Computed values

a-Ge44Se36S20; r2SCAN with HSE06's shift (remark: a learned potential made the glass; this method failed a lab check: Tauc gap, between like materials); computed optical band gap Eg from the Tauc plot: 1.302 eV
amorphous 23.6In2O3-40.5SiO2-24.3SnO2-11.5Ga2O3 (mol%); r2SCAN with HSE06's shift (remark: a learned potential made the glass); computed optical band gap Eg from the Tauc plot: 3.237 eV; index of refraction (n) for 633 nm light: 1.847
amorphous Ge21Te74Se5; r2SCAN with HSE06's shift (remark: a learned potential made the glass; this method failed a lab check: Tauc gap, between like materials); computed optical band gap Eg from the Tauc plot: 0.535 eV
a-Sb40Ga24Te26Se10; r2SCAN with HSE06's shift (remark: a learned potential made the glass; this method failed a lab check: Tauc gap, between like materials); computed optical band gap Eg from the Tauc plot: 0.652 eV
a-As39Ge30Te31; r2SCAN with HSE06's shift (remark: a learned potential made the glass; this method failed a lab check: Tauc gap, between like materials); computed optical band gap Eg from the Tauc plot: 0.420 eV
amorphous Hf25.9Al14.6O30.9N28.5; r2SCAN with HSE06's shift (remark: a learned potential made the glass); computed optical band gap Eg from the Tauc plot: 3.630 eV; index of refraction (n) for 633 nm light: 2.295
amorphous 21ZrO2-10SiO2-69TeO2 (mol%); r2SCAN with HSE06's shift (remark: a learned potential made the glass); computed optical band gap Eg from the Tauc plot: 3.75 eV; index of refraction (n) for 633 nm light: 2.088
amorphous Sn44In29Zn17W10 oxide; r2SCAN with HSE06's shift (remark: a learned potential made the glass); computed optical band gap Eg from the Tauc plot: 2.762 eV; index of refraction (n) for 633 nm light: 2.089